Calculated properties

Q: What does r2SCAN+SOC give for holes in B6O (R-3m)?
A: The maximum S²σ/τ at 300 K is 13 ×10¹⁰ W/(m K² s), the maximum S²σ/τ at 600 K is 56 ×10¹⁰ W/(m K² s) and the maximum S²σ/τ at 900 K is 110 ×10¹⁰ W/(m K² s).

Q: What does HSE06 give for rhombohedral GaSnCl$_{3}$ (R$\bar{3}$)?
A: The theoretical min. direct gap is 3.91 eV, the theoretical energy gap including spin-orbit interaction is 3.75 eV and the theoretical minimum vertical band gap in the presence of SOC is 3.89 eV.

Task: estimate the r2SCAN result for monoclinic Li$_{2}$DyYS$_{4}$ (P2/m) (remark: 4f levels left out).
Answer: formation energy relative to the convex hull 0.0 meV per atom and ρ$_{calc}$ 4.01 g/cm^3

Task: estimate the optB88-vdW result for orthorhombic TaVPt$_{8}$ (Cmmm) (remark: doubtful: the k-mesh, or the interpolation on it, may be too coarse).
Answer: density of states within about 0.2 eV of the Fermi energy 1.168 states/eV per atom